Calculated properties

Q: What does DFT-r2SCAN give for Hf2Ti4TaNb2 (P-1)?
A: The Drude plasma frequency is 2.33 eV, the root-mean-square Fermi velocity is 1.93 ×10⁵ m/s, the electrical resistivity times electron MFP is 19.3 ×10⁻¹⁶ Ω m², the lowest Drude plasma frequency is 1.81 eV, the largest principal value of ωp is 2.94 eV and the ρλ product along the best axis is 13.2 ×10⁻¹⁶ Ω m².